{"formula": "YCuZrS4", "sg": "Imma", "xc": "r²SCAN with spin–orbit coupling", "energy separation of the spin-split valence bands [meV]": 0.00, "valence-band spin-splitting coefficient α [eV Å]": 0.00, "spin splitting of the conduction band [meV]": 0.00, "spin-splitting strength α in the conduction band [eV Å]": 0.00}
{"formula": "K2Se2O5", "sg": "P1", "xc": "r²SCAN with spin–orbit coupling", "energy separation of the spin-split valence bands [meV]": 0.00, "spin splitting of the conduction band [meV]": 9, "spin-splitting strength α in the conduction band [eV Å]": 0.05}
{"formula": "C17H18O3S", "sg": "P-1", "xc": "r²SCAN with spin–orbit coupling", "energy separation of the spin-split valence bands [meV]": 0.00, "valence-band spin-splitting coefficient α [eV Å]": 0.00, "spin splitting of the conduction band [meV]": 0.00, "spin-splitting strength α in the conduction band [eV Å]": 0.00}
{"formula": "RaCl4 (radium chloride)", "sg": "C2/m", "xc": "r²SCAN with spin–orbit coupling", "energy separation of the spin-split valence bands [meV]": 0.00, "valence-band spin-splitting coefficient α [eV Å]": 0.00, "spin splitting of the conduction band [meV]": 0.00, "spin-splitting strength α in the conduction band [eV Å]": 0.00}
{"formula": "SrCaPb", "sg": "Pnma", "xc": "r²SCAN with spin–orbit coupling", "energy separation of the spin-split valence bands [meV]": 0.00, "valence-band spin-splitting coefficient α [eV Å]": 0.00, "spin splitting of the conduction band [meV]": 0.00, "spin-splitting strength α in the conduction band [eV Å]": 0.00}
{"formula": "Ba4CaZr5O15 (barium calcium zirconium oxide)", "sg": "P4/m", "xc": "r²SCAN with spin–orbit coupling", "energy separation of the spin-split valence bands [meV]": 0.00, "valence-band spin-splitting coefficient α [eV Å]": 0.00, "conduction-band split-off energy [eV]": 0.080, "spin splitting of the conduction band [meV]": 0.00, "spin-splitting strength α in the conduction band [eV Å]": 0.00}
{"formula": "SnS2", "sg": "R-3m", "xc": "r²SCAN with spin–orbit coupling", "energy separation of the spin-split valence bands [meV]": 0.00, "valence-band spin-splitting coefficient α [eV Å]": 0.00, "spin splitting of the conduction band [meV]": 0.00, "spin-splitting strength α in the conduction band [eV Å]": 0.00}
{"formula": "Bi2MgO6 (bismuth magnesium oxide)", "sg": "P4_2/mnm", "xc": "r²SCAN with spin–orbit coupling", "energy separation of the spin-split valence bands [meV]": 0.00, "valence-band spin-splitting coefficient α [eV Å]": 0.00, "spin splitting of the conduction band [meV]": 0.00, "spin-splitting strength α in the conduction band [eV Å]": 0.00}
{"formula": "Li2Ba2Pb7P12O40", "sg": "P-1", "xc": "r²SCAN with spin–orbit coupling", "energy separation of the spin-split valence bands [meV]": 0.00, "valence-band spin-splitting coefficient α [eV Å]": 0.00, "spin splitting of the conduction band [meV]": 0.00, "spin-splitting strength α in the conduction band [eV Å]": 0.00}
{"formula": "HgSr2O2At2", "sg": "C2/m", "xc": "r²SCAN with spin–orbit coupling", "energy separation of the spin-split valence bands [meV]": 0.00, "valence-band spin-splitting coefficient α [eV Å]": 0.00, "spin splitting of the conduction band [meV]": 0.00, "spin-splitting strength α in the conduction band [eV Å]": 0.00}
{"formula": "Al5As3S3", "sg": "Pmm2", "xc": "r²SCAN with spin–orbit coupling", "energy separation of the spin-split valence bands [meV]": 0.00, "valence-band spin-splitting coefficient α [eV Å]": 0.15, "spin splitting of the conduction band [meV]": 0.00}
{"formula": "KAgMgF4", "sg": "I4mm", "xc": "r²SCAN with spin–orbit coupling", "energy separation of the spin-split valence bands [meV]": 1, "spin splitting of the conduction band [meV]": 0.00}
{"formula": "C4H4N4O2Zn", "sg": "P2_1/c", "xc": "r²SCAN with spin–orbit coupling", "energy separation of the spin-split valence bands [meV]": 0.00, "valence-band spin-splitting coefficient α [eV Å]": 0.00, "spin splitting of the conduction band [meV]": 0.00, "spin-splitting strength α in the conduction band [eV Å]": 0.00}
{"formula": "C7H7IO", "sg": "Pca2_1", "xc": "r²SCAN with spin–orbit coupling", "energy separation of the spin-split valence bands [meV]": 0.00, "spin splitting of the conduction band [meV]": 0.00, "spin-splitting strength α in the conduction band [eV Å]": 0.07}
{"formula": "KCeVO5", "sg": "C2/c", "xc": "r²SCAN with spin–orbit coupling", "energy separation of the spin-split valence bands [meV]": 0.00, "valence-band spin-splitting coefficient α [eV Å]": 0.00, "spin splitting of the conduction band [meV]": 0.00, "spin-splitting strength α in the conduction band [eV Å]": 0.00}
{"formula": "RbSeBr3", "sg": "P1", "xc": "r²SCAN with spin–orbit coupling", "energy separation of the spin-split valence bands [meV]": 8, "valence-band spin-splitting coefficient α [eV Å]": 0.08, "spin splitting of the conduction band [meV]": 78}